Zn₃MgTe₄ [No. 38] | AM05+U | cell volume V 466.4 Å³ | number of formula units Z 2 | volume per atom 29.15 Å³